Computed values

rutile vanadium(IV) oxide (space group P42/mnm), +2.25% shear strain between [110] and [001] by MS-B86bl => density of states N(E) averaged over approximately EF ± 0.2 eV 0.437 states/eV per atom, spin polarization around the Fermi energy 100 %, maximum site-projected spin moment 1.125 μ_B
monoclinic Cu2HgSn2O4 (space group Cm) by r2SCAN+rVV10 => magnetic moment per atom 0.00 μ_B/atom
orthorhombic BaCaAu2As2 (space group Pnnm), (2 0 1) facet by r2SCAN+rVV10 => γ_surf 0.76 J/m^2
Cr2AlC(0001)/NiSi2(111) interface by r2SCAN+rVV10 => ideal work of separation (W_sep) 4.03 J/m^2, minimum distance across the interface d_min 2.28 Å, contact potential difference Φ(Cr2AlC) − Φ(NiSi2) 0.03 eV
trigonal KMgPuBr6 (space group P-31c) by r2SCAN+U => ⟨q_Bader⟩(K) 0.87 e, ⟨q_Bader⟩(Mg) 1.72 e, ⟨q_Bader⟩(Pu) 1.96 e, ⟨q_Bader⟩(Br) -0.76 e
monoclinic NiV2O6 (nickel(II) metavanadate) (space group C2/c), (0 0 1) facet, 8.0 Å film by mBEEF (remark: doubtful: it includes the strain energy of another functional's geometry) => γ_surf 0.83 J/m^2
orthorhombic Y3ScCSb2 (space group Immm) by DFT-r2SCAN => magnetic moment at the Sc site 0.19 μ_B, magnetic moment at the C site -0.04 μ_B
tetragonal ZnIn2Se4 (zinc indium selenide) (space group P-42m), at 300 K by r2SCAN+rVV10 => third-order force as a percentage of the second-order force for classical thermal displacements 20, percent of heat-carrying phonon scattering due to four-phonon processes 12, percentage contribution of tunneling to thermal conductivity 1
Ce3Hf2ZrP6 (space group C2/m) by DFT-r2SCAN => occupied P 3p band center relative to the Fermi level -3.31 eV
monoclinic Sr4BiAsI2 (space group P2/m) by r2SCAN+rVV10 => ΔHf -1.57 eV/atom
triclinic NaMoRe2O6 (space group P-1) by DFT-r2SCAN => max. atomic moment 0.89 μ_B, μ0M 0.00 T, energy gain of the FM state over the most stable alternative spin configuration -14 meV per magnetic atom
monoclinic CaB12H12 (calcium closo-dodecaborate) (space group C2/c), at 300 K by DFT-r2SCAN => volumetric heat capacity at constant volume 1.59 MJ/(m³ K)
tetragonal TiTaNiAu (space group P4mm) by DFT-r2SCAN => ε′(633 nm) 8.5, imaginary part of the dielectric function at 633 nm 29
tetragonal RuMnIr6 (space group P4/mmm) by DFT-r2SCAN => density of states N(E) averaged over approximately EF ± 0.4 eV 0.821 states/eV per atom, maximum site-projected spin moment 3.384 μ_B
ZrO2/GaN interface by r2SCAN with hybrid band edges (remark: a learned potential made the glass) => valence-band offset ΔEv (hole barrier) 1.15 eV [experiment: the interface of GaN with ZrO2: valence band offset 1 eV (GaN's edge is the higher, film, ZrO2 by atomic layer deposition, XPS)]
monoclinic Bi2Te2O7 (space group C2/m) by DFT-r2SCAN => effective hole mass along the ab-plane normal 1.1 m₀, effective hole mass parallel to a 1.3 m₀, effective hole mass parallel to b 7.6 m₀